DFT results

HSE run on Zr₈Na₁₅O₂₄F (Cm) finished: density = 4.03 g/cc
r²SCAN+rVV10 run on Si₂₃.₁Mg₁₅.₄O₆₁.₅ glass (remark: a learned potential made the glass) finished: density = 2.657 g/cc, modulus of elasticity = 86.015 GPa, mean cation coordination number = 4.326, mean bond length = 1.805 Å, formation energy E_f = -2.973 eV per atom
r²SCAN run on Fe₂ThAs₂ (I4/mmm) finished: density = 8.98 g/cc, energy relative to competing phases = 104 meV atom⁻¹, E_coh = 4.86 eV per atom, electronic DOS g(EF) = 0.33 per eV per atom
r²SCAN run on Zn2GaPN4 (I-4) finished: density = 5.63 g/cc, energy relative to competing phases = 12 meV atom⁻¹, E_coh = 4.14 eV per atom
r²SCAN+rVV10 run on amorphous Si87B13 oxynitride with 57% N (remark: a learned potential made the glass) finished: density = 2.684 g/cc, modulus of elasticity = 160.650 GPa, mean cation coordination number = 3.883, mean bond length = 1.674 Å, formation energy E_f = -1.731 eV per atom
r²SCAN+rVV10 run on Y2Cr2S5 (P2/c) finished: density = 3.85 g/cc, energy relative to competing phases = 49 meV atom⁻¹, E_coh = 5.21 eV per atom
r²SCAN run on Heusler SnPd₂Sc (Fm-3m) finished: density = 8.93 g/cc, energy relative to competing phases = -37 meV atom⁻¹, E_coh = 4.74 eV per atom, electronic DOS g(EF) = 0.42 per eV per atom
r²SCAN run on VZrSi₂O₇ (C2), magnetic moments reversed on every other (001) plane finished: density = 4.001 g/cc, mean nearest-neighbour (NN) spacing = 1.711 Å
r²SCAN+rVV10 run on CdSn2As2 (R3m) finished: density = 6.27 g/cc, energy relative to competing phases = 69 meV atom⁻¹, E_coh = 2.95 eV per atom, electronic DOS g(EF) = 0.27 per eV per atom
r²SCAN run on NiPd3Zn4 (I4/mmm) (remark: elastically unstable) finished: density = 9.92 g/cc
r²SCAN+rVV10 run on In₃₇.₆Sn₂O₆₀.₄ glass (remark: a learned potential made the glass) finished: density = 6.89 g/cc
r²SCAN run on Hf₄C₃N (R-3m) finished: density = 12.89 g/cc, energy relative to competing phases = 8 meV atom⁻¹, E_coh = 7.98 eV per atom, electronic DOS g(EF) = 0.14 per eV per atom
r²SCAN run on glassy IrTiZr (atomic ratio Ir:Ti:Zr = 39:33:28) (remark: a learned potential made the glass) finished: density = 10.928 g/cc, ⟨CN⟩ = 12.357, mean bond length = 2.936 Å, formation energy E_f = -0.701 eV per atom
r²SCAN+rVV10 run on V₂RuO₇ (Pnna) finished: density = 5.11 g/cc, energy relative to competing phases = 68 meV atom⁻¹, E_coh = 5.71 eV per atom, electronic DOS g(EF) = 0.10 per eV per atom
r²SCAN run on Ag2CdSiTe4 (I-42m) finished: density = 5.70 g/cc, energy relative to competing phases = 5 meV atom⁻¹, E_coh = 2.79 eV per atom
r²SCAN+rVV10 run on Ge7Te8 (Fm-3m) finished: density = 6.36 g/cc, energy relative to competing phases = 59 meV atom⁻¹, E_coh = 3.24 eV per atom, electronic DOS g(EF) = 0.38 per eV per atom
r²SCAN+rVV10 run on Al₂MgSe₄ (R-3m) finished: density = 3.90 g/cc, energy relative to competing phases = 23 meV atom⁻¹, E_coh = 4.00 eV per atom
r²SCAN run on ScAg₃O₃ (P-1) finished: density = 6.98 g/cc, energy relative to competing phases = 33 meV atom⁻¹, E_coh = 4.48 eV per atom, electronic DOS g(EF) = 0.14 per eV per atom
r²SCAN run on chalcopyrite zinc tin arsenide finished: density = 5.48 g/cc, energy relative to competing phases = -93 meV atom⁻¹, E_coh = 2.88 eV per atom; vs expt.: density 5.53 g/cm³ (chalcopyrite, pycnometric)
r²SCAN run on CuSbTeO₆ (P-31c) (remark: elastically unstable) finished: density = 6.20 g/cc
r²SCAN run on Cu₂Pt (P-62m) finished: density = 13.43 g/cc, mean nearest-neighbour (NN) spacing = 2.555 Å, lattice parameter along the a axis = 7.194 Å, c lattice constant = 2.666 Å, average distance from the Pt site to its 11 nearest neighbors = 2.610 Å
GGA-PBEsol run on Zr3Ta3C (Fd-3m) finished: density = 11.05 g/cc, energy relative to competing phases = 100 meV atom⁻¹, electronic DOS g(EF) = 1.26 per eV per atom
r²SCAN run on AuNi₃C (Pm-3m) finished: density = 11.52 g/cc, mean nearest-neighbour (NN) spacing = 2.065 Å, lattice parameter along the a axis = 3.814 Å, average distance from the C site to its 6 nearest neighbors = 1.907 Å
r²SCAN run on Ta₃NaO₅F (Immm) finished: density = 9.33 g/cc, energy relative to competing phases = 66 meV atom⁻¹, E_coh = 6.75 eV per atom, electronic DOS g(EF) = 0.21 per eV per atom
r²SCAN run on strontium lutetium oxide (SrLu₂O₄) (Cmcm) finished: density = 8.45 g/cc, energy relative to competing phases = 33 meV atom⁻¹, E_coh = 6.72 eV per atom
r²SCAN run on Ni₃RuSi₈ (Pm-3m), ε_biax = +1.6% in the (001) plane finished: density = 5.117 g/cc, mean nearest-neighbour (NN) spacing = 2.355 Å, minimum first-shell coordination distance d_min of Ru = 2.409 Å, longest Ru bond length in the first coordination shell = 2.409 Å, (001) out-of-plane strain = -2.146 %
GGA-PBEsol run on CaP₂ (P2₁/m) finished: density = 2.903 g/cc, mean nearest-neighbour (NN) spacing = 2.482 Å, lattice parameter along the a axis = 4.177 Å, unit cell dimension b = 3.526 Å, c lattice constant = 8.112 Å, cell angle beta (conventional cell) = 102.4 degrees
r²SCAN run on ZnNi5 (P6/mmm) finished: density = 8.244 g/cc, mean nearest-neighbour (NN) spacing = 2.380 Å, lattice parameter along the a axis = 4.568 Å, c lattice constant = 4.001 Å, shortest Ni–X distance (X any atom) = 2.284 Å
r²SCAN run on Th2Ta3Si4 (P21/c) finished: density = 10.90 g/cc, energy relative to competing phases = 7 meV atom⁻¹, E_coh = 6.73 eV per atom, electronic DOS g(EF) = 0.45 per eV per atom
r²SCAN+rVV10 run on Hf–Sr–O–N glass (27.9 at.% Hf, 10.9 at.% Sr, 50.2 at.% O and 11 at.% N) (remark: a learned potential made the glass) finished: density = 8.03 g/cc
r²SCAN run on W₂ZrN₄ (Pnnm) finished: density = 10.70 g/cc, energy relative to competing phases = -106 meV atom⁻¹, E_coh = 6.89 eV per atom, electronic DOS g(EF) = 0.04 per eV per atom
r²SCAN+U+rVV10 run on Cu₅O₅N (P-1) finished: density = 5.63 g/cc, energy relative to competing phases = 99 meV atom⁻¹